r²SCAN+rVV10 predicts that cubic calcium yttrium telluride (CaY6Te8) (Fm-3m, #225) has a mass per unit volume of 5.73 g cm⁻³, a signed distance to the hull of all other phases (positive above) of 24 meV per atom, a cohesive energy (E_coh) of 4.87 eV atom⁻¹ and a DOS(E_F) of 0.32 per eV per atom. AM05 gives hexagonal magnesium titanium indium nitride (MgTi4InN2) (P-6m2, #187) a DOS within ~0.4 eV of E_F of 0.577 states/eV per atom. r2SCAN gives Fe8Al2Ge (C2/m) a magnetic moment of 1.83 μ_B/atom. rev-vdW-DF2 gives trigonal Zr3S3Se2Te (P3m1, #156) (+1.6% equibiaxial strain in (0001)) a calculated bandgap energy of 0.00 eV.